* AcCa2KTe4 (#10): DFT-HSE06 calculated least direct gap 1.69 eV, calculated band gap with spin-orbit coupling 1.44 eV, calculated least direct gap with spin-orbit coupling 1.44 eV
* C12H21NO2 (#9): r2SCAN+rVV10 shifted to the HSE06 gap refractive index at long wavelengths 1.61, electronic permittivity 2.59, refractive index at 589 nm 1.62, birefringence at long wavelengths 0.071, birefringence at 589 nm 0.074, Abbe number 68
* AlNbO4 (P21212), +0.5% biaxial strain in the (100) plane: evGW0@r2SCAN calculated band gap 4.1 eV
* GaMg2AgS4 (#121): DFT-r2SCAN rms displacement along one axis at 0 K (Ag) 0.053 Å, rms displacement along one axis at 0 K (Mg) 0.060 Å, rms displacement along one axis at 0 K (Ga) 0.044 Å, rms displacement along one axis at 0 K (S) 0.053 Å
* LaSb3O9 (Cmcm), Mg on La's site, in the growth that favours it most: r2SCAN with HSE06 band edges (remark: further charges may be stable) formation energy with Fermi level at valence band top (charge +1) 3.80 eV, formation energy with Fermi level at valence band top (charge 0) 3.62 eV, formation energy with Fermi level at valence band top (charge -1) 4.59 eV
* CaNaHCl2 (#129): r2SCAN shifted to the HSE06 gap refractive index at long wavelengths 1.73, electronic permittivity 2.98, refractive index at 589 nm 1.75, birefringence at long wavelengths 0.010, birefringence at 589 nm 0.009, Abbe number 37
* BaSrHgSb2 (Cmc21): r2SCAN+SOC valence split off energy 0.57 eV, valence spin splitting 31 meV, valence spin splitting coefficient α 1.1 eV Å, conduction spin splitting 18 meV, conduction spin splitting coefficient α 0.70 eV Å
* ordered Ta1.5Nb0.5O5 (#8), P = 8 GPa: G0W0+BSE binding energy of the lowest direct exciton 0.709 eV, refractive index at 589 nm with excitons 2.335
* Cu4AlTa (#216): r2SCAN+rVV10 volume 13 Å³/atom
* AgSe3 (#139): DFT-r2SCAN formation energy 0.1 eV/atom
* ScBi2Rb3Se6 (#12): r2SCAN+rVV10 mean Bader charge (Rb) 0.78 e, mean Bader charge (Bi) 1.19 e, mean Bader charge (Sc) 1.83 e, mean Bader charge (Se) -1.09 e
* La8Pd2Ag (C2/m): DFT-PBEsol volume 29 Å³/atom
* Ag2MgSr (#33), spin-orbit: if heavy: DFT-r2SCAN resistivity at 300 K of a square wire 8 nm wide in r2SCAN, with any correction for spin-orbit coupling 35.9 μΩ cm
* Fe3IrAl4 (Pmmm): DFT-r2SCAN (remark: metallic, and in good metals electrons carry most of the heat) bulk over shear modulus 1.81, longitudinal sound speed 5.59 km/s, transverse sound speed 3.15 km/s, mean sound speed 3.50 km/s, Debye temperature 446 K, minimum lattice thermal conductivity 1.2 W/(m K)
* CdTe, P incorporated on the Te sublattice adjacent to In incorporated on the Cd sublattice: DFT-HSE06 binding energy (positive if they attract) (Fermi level at mid-gap) 0.58 eV, binding energy (positive if they attract) (Fermi level at the conduction band's bottom) 0.58 eV, binding energy (positive if they attract) (between neutral defects) 2.09 eV
* SnMnNi2O6 (#146), 300 K: r2SCAN+U frequency below which heat is carried in 100 nm grains (50%) 102 cm-1, frequency below which heat is carried in 100 nm grains (90%) 224 cm-1